Computed values

PET-OMAD-S (machine-learned potential) gives Ga3InP4 (space group Cm, no. 8) a conventional cell volume of 342.5 Å³ and a number of formula units Z of 2. r2SCAN gives RhIr2 (space group P-3m1, no. 164) a conventional cell volume of 42.11 Å³ and a number of atoms in the cell of 3. vdW-DF3-opt1 predicts that Cu4Cd3PbBi4 (space group P-43m, no. 215) has a conventional cell volume of 275.3 Å³ and a number of formula units Z of 1. r2SCAN predicts that Zr8Tc (space group R-3, no. 148) has a conventional cell volume (hexagonal axes) of 597.2 Å³ and a number of formula units Z of 3.